HSE06+BSE run on scheelite-type barium molybdate, uniaxial strain ∥ [100]: +2.4% finished: binding energy of the lowest Q = 0 exciton = 2.000 eV, lowest dipole-allowed exciton energy = 3.867 eV, BSE refractive index at 589 nm = 1.947
r2SCAN+rVV10 run on Pnma CaZrO3(001) on Fm-3m PbTe(110), fit 2 finished: ideal work of separation = 0.513 J/m2, minimum atom–atom distance between film and substrate = 2.51 Å, interface dipole (ID) = -0.430 eV
HSE06 run on CoMnAlO4 [P4122] finished: theoretical Eg (direct) = 3.28 eV
r2SCAN+rVV10 run on CsSnSe3 [P-1], temp. 300 K finished: single-grain lattice thermal conductivity κl (a axis, 100 nm grain) = 0.92 W/mK, phonon thermal conductivity in the b direction inside one 100 nm grain = 0.36 W/mK, single-grain lattice thermal conductivity κl (c axis, 100 nm grain) = 0.58 W/mK
r2SCAN+rVV10 with HSE06 band edges run on CdZn2Te3 [Cc], Zn_i center finished: (2+/+) CTL above the VBM = 1.26 eV, (2+/+) CTL below the CBM = 0.75 eV, (+/0) CTL above the VBM = 1.42 eV, donor ionization energy (+/0) = 0.59 eV
r2SCAN+rVV10 run on RuTa3S8 [Imm2], 99Ru Mössbauer resonance finished: ruthenium isomer shift referenced to metallic ruthenium = -0.45 mm/s, quadrupolar coupling constant at the Ru nucleus = -0.21 mm/s, electric field gradient Vzz at Ru = -2.68 ×10²¹ V/m², electric field gradient asymmetry η at the ruthenium nucleus = 0.56
DD-RSH-CAM run on YAM (YAM), Y_i center (remark: further charges may be stable) finished: (3+/2+) CTL above the VBM = 6.22 eV, (3+/2+) CTL below the CBM = 1.54 eV, (2+/+) CTL above the VBM = 6.29 eV, (2+/+) CTL below the CBM = 1.47 eV, (+/0) CTL above the VBM = 6.64 eV, donor ionization energy (+/0) = 1.12 eV
PET-OMat-S (machine-learned potential) run on ZrRhPdCu [Pmmm] finished: lowest optical phonon frequency at Γ (imaginary shown as negative) = 137.1 cm^-1
r2SCAN run on Tb2Ni2Sn [Immm] finished: ⟨V_Bader⟩(Tb) = 17.8 Å³, ⟨V_Bader⟩(Ni) = 18.4 Å³, ⟨V_Bader⟩(Sn) = 26.8 Å³
PBEsol+D3(BJ) run on ordered Mg0.4Zn0.6S [I-4m2], constrained to the Mg2Cd3S5 lattice finished: reciprocal of the direction-averaged inverse hole effective mass = 0.561 m_0
r2SCAN+rVV10 run on Au(001)/Ta2O5(111) (remark: this method failed a lab check: a work of adhesion's change between two substrates) finished: ideal work of separation = 0.59 J/m2, adhesion work (no more than twice the surface energy of the metal) = 0.59 J/m2, wetting angle θ = 125 degrees
r2SCAN+rVV10 run on non-crystalline Se62Si28Ga10 (remark: a learned potential made the glass) finished: mass density ρm = 3.61 g/cm3